formula & space group & system & method & median speed of heat-carrying phonons along the lowest-κ direction [km/s] & median lifetime of phonons carrying heat along the worst-conducting direction [ps] \\
\hline
Sn$_{3}$IrS$_{8}$ & No. 12 & at T = 300 K & r2SCAN+rVV10 & 1.1 & 83 \\
Cs$_{2}$V$_{4}$O$_{9}$ & No. 84 & at T = 300 K & r2SCAN+U & 1.3 & 6.6 \\